crystal & space group & functional & result \\
\hline
C$_{22}$H$_{18}$N$_{4}$O$_{6}$ & P$\bar{1}$ & r2SCAN+rVV10 & volume of the unit cell 457.5 Å³; number of atoms in the cell 50 \\
WMoRu$_{6}$ intermetallic & P$\bar{6}$m2 & DFT-PBE & cell volume V 114.2 Å³; number of formula units Z 1 \\
Al$_{2}$NP & R3m & DFT (LDA) & cell volume V (hexagonal axes, 12 atoms) 175.4 Å³; volume per atom 14.61 Å³ \\
NaAgO$_{2}$ (sodium silver oxide) & Pnma & r2SCAN+rVV10 & volume of the conventional unit cell 202.2 Å³; number of atoms in the cell 16 \\
Cs$_{4}$Ca$_{2}$Cl$_{4}$IBr$_{3}$ & Amm2 & MACE-MPA-0 (machine-learned potential) & cell volume V 1122 Å³; number of atoms in the cell 28 \\
rock-salt GaN & Fm-3m & DFT-PBE & cell volume V 77.76 Å³; number of formula units Z 4 \\
Cs$_{2}$RbGdI$_{6}$ (cesium rubidium gadolinium iodide) & R3 & DFT-PBE & unit cell volume (hexagonal axes, Z = 3) 1724 Å³ \\
RbYRuH$_{6}$ (rubidium yttrium ruthenium hydride) & F$\bar{4}$3m & N12 & cell volume 400.9 Å³; number of atoms in the cell 36; volume per atom 11.14 Å³ \\
Wadsley–Roth Nb$_{9}$VO$_{25}$ & - & r2SCAN+rVV10 & unit cell volume (Z = 2) 945.0 Å³; volume per atom 13.50 Å³ \\
CaLu$_{2}$O$_{4}$ (calcium lutetium oxide) & Pnma & DFT-r2SCAN & unit cell volume 367.6 Å³; number of atoms in the cell 28; volume per atom 13.13 Å³ \\
Y$_{3}$ReO$_{8}$ (yttrium rhenium oxide) & P2$_{1}$/c & DFT-r2SCAN & conventional cell volume (48 atoms) 578.9 Å³; volume per atom 12.06 Å³ \\
TiVO$_{4}$ (titanium vanadium oxide) & I4$_{1}$md & DFT-r2SCAN & volume of the conventional unit cell 243.6 Å³; number of atoms in the cell 24; volume per atom 10.15 Å³ \\